DFT results

According to MACE-MPA-0 (machine-learned potential), UAs2 in P4/nmm has a cell volume of 127.1 Å³ and a number of atoms in the cell of 6. According to r2SCAN meta-GGA, HfGa2 in Cmcm has a unit-cell volume of 212.3 Å³ and a number of formula units Z of 4. According to DFT (PBE), Cs2Pd3Se4 in Fmmm has a unit cell volume of 1117 Å³, a number of atoms in the cell of 36 and a volume per atom of 31.03 Å³. At the GFN1-xTB (tight binding) level, Sn6Si3Ge in Cm shows a unit cell volume of 560.4 Å³, a number of formula units Z of 2 and a volume per atom of 28.02 Å³. At the r2SCAN meta-GGA level, CaCu2O4 in Pmna shows a cell volume V of 170.4 Å³ and a number of atoms in the cell of 14. According to HSE06 hybrid DFT, Bi3CuO6 in P2/m has a unit cell volume (10 atoms) of 146.4 Å³. According to r2SCAN meta-GGA, AlScYZn in F-43m has a unit cell volume (Z = 4) of 336.3 Å³. According to MACE-MPA-0 (machine-learned potential), CsRbSiH6 in F-43m has a volume of the conventional unit cell of 597.2 Å³ and a number of formula units Z of 4. At the rev-vdW-DF2 level, Sb2Se2Te in P3m1 shows a unit-cell volume of 148.2 Å³ and a number of atoms in the cell of 5. At the r2SCAN+SOC level, Zr2WSi2 in P4/mbm shows a cell volume V (Z = 2) of 170.3 Å³. At the r2SCAN+rVV10 level, zinc-blende GaN in F-43m shows a cell volume V (8 atoms) of 90.40 Å³ and a volume per atom of 11.30 Å³. According to N12, RhS2Te in C2/m has a unit cell volume of 164.0 Å³ and a number of formula units Z of 2.